Calculated properties

With r²SCAN+rVV10 with HSE06 band edges, we obtain for a film of tetragonal Ga2AsP(001) [zincblende (100)] on cubic Cu3TaS4(100), coincidence cell 3 a valence offset (film less substrate) of 1.65 eV and a conduction offset (film less substrate) of 0.565 eV.
Calculations on P21/c La2SiO5(10-1) on P63/mmc MoTe2(0001) with r²SCAN+rVV10 with HSE06 band edges yield a valence offset (film less substrate) of -1.75 eV and a conduction offset (film less substrate) of 3.29 eV.
Calculations on a film of wurtz-kesterite Ag2ZnSiS4(010) on tetragonal Sr2TiO4(110) with r²SCAN+rVV10 with HSE06 band edges yield a valence offset (film less substrate) of 1.13 eV and a conduction offset (film less substrate) of 0.57 eV.
With r²SCAN+rVV10 with HSE06 band edges, we obtain for a film of cubic SiGe(110) on zircon-type HfSiO4(101) a valence offset (film less substrate) of 3.04 eV and a conduction offset (film less substrate) of -3.24 eV.
With r²SCAN+rVV10 with HSE06 band edges, we obtain for a film of cubic RbF(100) on orthorhombic Rb2Se3(110), coincidence cell 2 a valence offset (film less substrate) of -3.42 eV and a conduction offset (film less substrate) of 2.78 eV.
With r²SCAN+rVV10 with HSE06 band edges, we obtain for a film of tetragonal SrCu2O2(100) on rhombohedral MoS2(0001) a valence offset (film less substrate) of 0.22 eV and a conduction offset (film less substrate) of 1.90 eV.
With HSE06, we obtain for F-43m CdSe(110) on P-4m2 InGaAs2(100) [zincblende (110)], fit 3 (remark: this method missed its lab check) a valence offset (film less substrate) of -1.04 eV and a conduction offset (film less substrate) of -0.24 eV.
Calculations on F-43m AlAs(110) on I-42d AgInS2(110), fit 2 with HSE06 (remark: this method missed its lab check) yield a valence offset (film less substrate) of 0.36 eV and a conduction offset (film less substrate) of 0.88 eV.
With r²SCAN+rVV10 with HSE06 band edges, we obtain for a film of cubic MgAl2O4(100) on cubic ZnAl2O4(100), coincidence cell 2 a valence offset (film less substrate) of -0.502 eV and a conduction offset (film less substrate) of 0.729 eV.
With r²SCAN+rVV10 with HSE06 band edges, we obtain for a film of cubic PbS(110) on c-BN(110) a valence offset (film less substrate) of 3.44 eV and a conduction offset (film less substrate) of -1.91 eV.
Calculations on a film of scheelite CaWO4(001) on hexagonal YCuO2(10-10) with r²SCAN+rVV10 with HSE06 band edges yield a valence offset (film less substrate) of -2.49 eV and a conduction offset (film less substrate) of -0.84 eV.
With r²SCAN+rVV10 with HSE06 band edges, we obtain for a film of tetragonal Ba4As2O(001) on tetragonal HfO2(100), coincidence cell 2 a valence offset (film less substrate) of 3.24 eV and a conduction offset (film less substrate) of -1.93 eV.
With r²SCAN+rVV10 with HSE06 band edges, we obtain for P21/m ZrSe3(001) on F-43m AlSb(110) a valence offset (film less substrate) of -0.346 eV and a conduction offset (film less substrate) of -0.953 eV.
Calculations on a film of rhombohedral InSe(0001) on rhombohedral Tl2O(0001) with r²SCAN+rVV10 with HSE06 band edges yield a valence offset (film less substrate) of -0.49 eV and a conduction offset (film less substrate) of -0.33 eV.
With r²SCAN+rVV10 with HSE06 band edges, we obtain for a film of cubic InAs(111)A on rhombohedral Al2O3(0001) a valence offset (film less substrate) of 4.16 eV and a conduction offset (film less substrate) of -3.74 eV.
Calculations on a film of rhombohedral Ba2NF(10-14) on orthorhombic LaScO3(001) with r²SCAN+rVV10 with HSE06 band edges yield a valence offset (film less substrate) of 2.52 eV and a conduction offset (film less substrate) of -1.48 eV.
Calculations on a film of rhombohedral KErS2(10-14) on cubic Rb2Se(110) with r²SCAN+rVV10 with HSE06 band edges (remark: 4f levels left out) yield a valence offset (film less substrate) of -0.249 eV and a conduction offset (film less substrate) of 0.319 eV.
With r²SCAN+rVV10 with HSE06 band edges, we obtain for a film of orthorhombic Si2N2O(110) on triclinic Ca2V2O7(100) a valence offset (film less substrate) of 1.24 eV and a conduction offset (film less substrate) of 3.38 eV.
Calculations on a film of tetragonal FeGa3(101) on TiO2(100) [P42/mnm] with r²SCAN+rVV10 with HSE06 band edges yield a valence offset (film less substrate) of 2.34 eV and a conduction offset (film less substrate) of -0.11 eV.
With r²SCAN+rVV10 with HSE06 band edges, we obtain for a film of cubic AlP(110) on HfO2(010) [Pbca] a valence offset (film less substrate) of 3.33 eV and a conduction offset (film less substrate) of -0.412 eV.
With r²SCAN+rVV10 with HSE06 band edges, we obtain for a film of trigonal Si3N4(10-10) on hexagonal AgCoO2(10-14) a valence offset (film less substrate) of 0.0954 eV and a conduction offset (film less substrate) of 3.44 eV.
With r²SCAN+rVV10 with HSE06 band edges, we obtain for a film of trigonal Nd2O2S(01-11) on tetragonal CuGaS2(101) (remark: 4f levels left out) a valence offset (film less substrate) of -0.990 eV and a conduction offset (film less substrate) of 0.718 eV.
With r²SCAN+rVV10 with HSE06 band edges, we obtain for a film of hexagonal MoSe2(0001) on hexagonal BN(0001) a valence offset (film less substrate) of 1.43 eV and a conduction offset (film less substrate) of -2.69 eV.
Calculations on a film of orthorhombic Ca2Ga2O5(010) on orthorhombic Gd3GaO6(110) with r²SCAN+rVV10 with HSE06 band edges (remark: 4f levels left out) yield a valence offset (film less substrate) of 0.297 eV and a conduction offset (film less substrate) of -1.02 eV.
Calculations on a film of rhombohedral RbIO3(11-20) on α-CdP2(100) with r²SCAN+rVV10 with HSE06 band edges yield a valence offset (film less substrate) of -2.28 eV and a conduction offset (film less substrate) of -0.81 eV.
With r²SCAN+rVV10, we obtain for I-42d MgGeAs2(001) on F-43m ZnTe(100) (remark: not checked against measurements) a valence offset (film less substrate) of -0.47 eV and a conduction offset (film less substrate) of -0.83 eV.
With r²SCAN+rVV10 with HSE06 band edges, we obtain for a film of perovskite LaLuO3(100) on cubic La2O3(110) a valence offset (film less substrate) of -0.501 eV and a conduction offset (film less substrate) of 1.14 eV.
With r²SCAN+rVV10 with HSE06 band edges, we obtain for a film of wurtz-stannite Cu2ZnSiS4(010) on cubic PbS(111) a valence offset (film less substrate) of -1.66 eV.
Calculations on a film of perovskite YCrO3(100) on tetragonal CuAlS2(110) with r²SCAN+rVV10 with HSE06 band edges yield a valence offset (film less substrate) of -1.34 eV and a conduction offset (film less substrate) of -0.04 eV.
With r²SCAN+rVV10 with dielectric-dependent hybrid r²SCAN band edges, we obtain for a film of zinc-blende BeTe(110) on cubic AlAs(110) a valence offset (film less substrate) of 0.22 eV.
With r²SCAN+rVV10 with HSE06 band edges, we obtain for Pnma Sb2S3(100) on Pna21 CdP2(100) a valence offset (film less substrate) of -0.73 eV and a conduction offset (film less substrate) of -1.06 eV.
Calculations on a film of rhombohedral AlF3(10-14) on cubic ZnSe(110) with r²SCAN+rVV10 with HSE06 band edges yield a valence offset (film less substrate) of -6.24 eV and a conduction offset (film less substrate) of 2.17 eV.